Calculated properties

compound  space group  system  method  remark  result
Ti₂HfC₂N  P3̄m1  -  DFT-PBEsol  -  lowest q = 0 optical phonon frequency ν_opt (minus sign if imaginary) 164.6 1/cm; phonon resistivity ρ_ph perpendicular to c at T = 300 K 14.39 μΩ-cm; phonon-limited electrical resistivity ρ_c at 300 K 15.70 μΩ-cm; electron-phonon coupling constant λ 0.361; electron mean free path at 300 K 9.369 nm
NaN3  R-3m  -0.8% biaxial strain in the (0001) plane  DFT-PBEsol  -  lowest q = 0 optical phonon frequency ν_opt (minus sign if imaginary) 127.8 1/cm
CuNiIrRu  Pmm2  -  DFT-PBEsol  doubtful: it includes the strain energy of another functional's geometry  ΔE_f 0.09 eV per atom
InZnPO₄  Pna2₁  -  r2SCAN+rVV10  -  net magnetic moment μ 0.00 μB/atom
MnMg₃O₄  Pm3̄m  -  DFT-r2SCAN  -  theoretical density 4.09 g/cm³; formation energy ΔE_cp relative to the most competing phases 34 meV atom⁻¹; cohesion energy 5.14 eV per atom
fluorite-type Al₂Pt(110)  -  4.2 Å thick film  DFT-PBE  -  electronic DOS in a window of about ±0.2 eV centered on the Fermi energy 0.789 states/eV per atom
Al₂SrGeO₆  Cmcm  temperature: 300  Boltzmann equation in PET-MAD, on a structure that the potential relaxed and DFT didn't  -  average phonon thermal conductivity at 300 K from Boltzmann transport with an ML potential 12.51 W m-1 K-1; phonon thermal conductivity in the direction of highest conductivity at 300 K from Boltzmann transport calculations with an ML potential 15.38 W m-1 K-1; lowest principal lattice thermal conductivity (LTC) at 300 K from a phonon BTE calculation with a machine learning potential (MLP) 7.75 W m-1 K-1; κ_L,max/κ_L,min at 300 K (MLIP, BTE) 1.99; κ_L,avg (300 K, isotopically pure, BTE, MLIP) 12.68 W m-1 K-1; average phonon broadening relative to mode frequency at 300 K from the BTE with a machine-learning force field 1.1 %
GeAsS  C2/m  -  DD-RSH-CAM with spin-orbit coupling  -  computed E_gap 1.08 eV